First-principles data

Sc2Te in P4/nmm, #129 by AM05 -> min. optical phonon freq. at Γ (imag. as negative) 75.73 1/cm
PdYP in P21/m, #11 by r²SCAN -> density of electronic states at ε_F 0.11 per eV per atom
Mn2NbZrGe2 in P4mm, #99, on the lattice of ZrNbV2Ge2 by PBEsol+DMFT -> maximum long-time d-shell magnetic moment in the paramagnetic phase 2.575 μB, maximum short-time (τ = 0) d-shell moment 3.024 μB
Co2Ga2Ge in P-3m1 by LDA -> N(E) within ~0.2 eV of E_F 0.654 states/eV per atom
SnFeMg30O32 in P4/mmm, #123 by r2SCAN+U -> density-of-states mass of conduction electrons 1.7 m₀, effective conduction band density of states (300 K) 5.5e+19 per cm³, CB1–CB2 separation within the CBM spin channel 0.00 eV, hole mass 3.0 m₀, m_h* (DOS) 5.6 m₀, effective density of states in the valence band at 300 K 3.3e+20 per cm³
Ca3PdPt6B2 in R-3m by r²SCAN -> elastic stiffness C11 266 GPa, elastic stiffness C12 99.7 GPa, elastic stiffness C13 84.0 GPa, elastic stiffness C33 258 GPa, elastic stiffness C44 45.7 GPa, elastic stiffness C14 7.9 GPa
SnBe2GeAs4 in I-4, #82, antimony atom occupying a germanium lattice site by r2SCAN with HSE06 band edges -> charge-state transition level (+/0) referenced to the VBM 0.99 eV, charge-state transition level (+/0) under the CBM 0.31 eV
UFeSe3 in Cmcm, #63 by r²SCAN -> electric field gradient V_zz at Fe 11.3 ×10²¹ V/m², η of the EFG at Fe 0.36
Mo2Co6P3 in Pmmn by r²SCAN -> product of resistivity and electron mean free path along the least favourable axis 38.0 ×10⁻¹⁶ Ω m², degree of spin polarization of the current 4 %
RbAmO5C in P63/mmc, #194 by r²SCAN -> net spin moment 0.00 Bohr magnetons per atom
magnesium chromate(VI) in Cmcm, #63, phosphorus atom occupying a chromium lattice site by r2SCAN with HSE06 band edges (remark: further charges may be stable) -> number of singly occupied orbitals in the 0 charge state 1, number of singly occupied orbitals in the -1 charge state 0.00
Ga2CuAsS2 in I-4m2, #119 by r²SCAN -> K_0 80 GPa